DFT results

crystal & space group & system & functional & cleavage energy [meV/Å²] & isotropic part of the surface stress tensor (positive for tension) [N/m] \\
\hline
titanium oxybromide (TiOBr) & Pmmn & (001) face, Br termination above Ti & r2SCAN+U+rVV10 & 15.6 & 0.0 \\
Ag$_{2}$Ti$_{2}$P$_{2}$S$_{11}$(001) & Pnma & 3 S termination above 2 Ti & r2SCAN+rVV10 & 24.0 & 0.1 \\